Calculated properties

According to hybrid DFT (HSE06), 51.7SiO₂–14.9Y₂O₃–23MgO–10.3TiO₂ glass (mol%) (remark: a learned potential made the glass) has a calculated energy gap including band tails of 4.773 eV.